Calculated properties

According to r2SCAN+U, CaNi₂O₄ (C2/c) has a stiffness matrix element C46 of -3.8 GPa.

At the r2SCAN+U level, BaFe2(PO4)2 (P1) shows a stiffness matrix element C24 of 5.9 GPa, a stiffness matrix element C25 of 2.2 GPa, a stiffness matrix element C26 of -1.9 GPa, a stiffness matrix element C34 of 0.5 GPa, a stiffness matrix element C35 of 2.0 GPa and a stiffness matrix element C36 of -0.5 GPa.

At the DFT (r2SCAN) level, CaH₆KN₃ (P2₁/c) shows a stiffness matrix element C44 of 10.0 GPa, a stiffness matrix element C55 of 12.5 GPa, a stiffness matrix element C66 of 8.4 GPa, a stiffness matrix element C15 of -2.5 GPa, a stiffness matrix element C25 of -0.4 GPa and a stiffness matrix element C35 of -6.8 GPa.

According to DFT (r2SCAN), Hg₃Li (P6₃/mmc) has a stiffness matrix element C11 of 39.4 GPa, a stiffness matrix element C12 of 27.2 GPa, a stiffness matrix element C13 of 25.8 GPa, a stiffness matrix element C33 of 44.6 GPa and a stiffness matrix element C44 of 7.8 GPa.

At the r2SCAN+rVV10 level, C₆H₆O₂S (P2₁/c) shows a stiffness matrix element C44 of 5.5 GPa, a stiffness matrix element C55 of 6.9 GPa, a stiffness matrix element C66 of 13.7 GPa, a stiffness matrix element C15 of -1.0 GPa, a stiffness matrix element C25 of -2.5 GPa and a stiffness matrix element C35 of 0.5 GPa.

According to DFT (r2SCAN), Ca₆Pd₅Rh (Cmmm) has a stiffness matrix element C11 of 97.0 GPa, a stiffness matrix element C12 of 38.5 GPa, a stiffness matrix element C13 of 54.8 GPa, a stiffness matrix element C22 of 96.5 GPa, a stiffness matrix element C23 of 55.5 GPa and a stiffness matrix element C33 of 82.5 GPa.

According to DFT (r2SCAN), Pt2TiAl (Pmmm) has a stiffness matrix element C11 of 227 GPa, a stiffness matrix element C12 of 150 GPa, a stiffness matrix element C13 of 202 GPa, a stiffness matrix element C22 of 386 GPa, a stiffness matrix element C23 of 109 GPa and a stiffness matrix element C33 of 320 GPa.

At the DFT (r2SCAN) level, CuGe₂Rh₄ (R-3m) shows a stiffness matrix element C11 of 317 GPa, a stiffness matrix element C12 of 167 GPa, a stiffness matrix element C13 of 151 GPa, a stiffness matrix element C33 of 316 GPa, a stiffness matrix element C44 of 80.9 GPa and a stiffness matrix element C14 of 4.8 GPa.

According to DFT (r2SCAN), As₂BaO₈Ti (C2/m) has a stiffness matrix element C11 of 82.2 GPa, a stiffness matrix element C12 of 46.4 GPa, a stiffness matrix element C13 of 21.7 GPa, a stiffness matrix element C22 of 192 GPa, a stiffness matrix element C23 of 46.5 GPa and a stiffness matrix element C33 of 106 GPa.

At the r2SCAN+rVV10 level, AlI₄In (P2₁/m) shows a stiffness matrix element C44 of 3.8 GPa, a stiffness matrix element C55 of 4.8 GPa, a stiffness matrix element C66 of 4.4 GPa, a stiffness matrix element C15 of 0.5 GPa, a stiffness matrix element C25 of 0.4 GPa and a stiffness matrix element C35 of -0.4 GPa.

According to DFT (r2SCAN), Cu₃Ga₈W₂ (I-43d) has a stiffness matrix element C11 of 179 GPa, a stiffness matrix element C12 of 96.9 GPa and a stiffness matrix element C44 of 85.3 GPa.

At the DFT (r2SCAN) level, S₂SbTi (R-3m) shows a stiffness matrix element C11 of 131 GPa, a stiffness matrix element C12 of 41.9 GPa, a stiffness matrix element C13 of 33.2 GPa, a stiffness matrix element C33 of 192 GPa, a stiffness matrix element C44 of 8.9 GPa and a stiffness matrix element C14 of -0.2 GPa.